| Formula | Symmetry | Functional | Result |
|---|---|---|---|
| two-layer Nb₃SBr₇ slab | - | r2SCAN+rVV10 | work of adhesion 0.255 J/m^2; interfacial shear stiffness 13.8 GPa/nm; interlayer gap d_gap (nucleus to nucleus) 2.940 Å |
| Ta₆CrFe₅ | Cmmm | r²SCAN | Ta 5d PDOS per atom integrated over occupied states 4.0; DOS-weighted average of E − EF over occupied Ta 5d states -2.75 eV; Cr 3d PDOS per atom integrated over occupied states 5.3; DOS-weighted average of E − EF over occupied Cr 3d states -1.62 eV; Fe 3d PDOS per atom integrated over occupied states 6.9; DOS-weighted average of E − EF over occupied Fe 3d states -2.14 eV |
| Ba₂Au₅In₃ | Ibam | r²SCAN | formation energy -0.63 eV per atom |
| BiV₅O₁₀ | C2/m | r2SCAN+U | O 2p PDOS per atom integrated over occupied states 4.9; occupied O 2p band center relative to the valence band maximum -4.59 eV |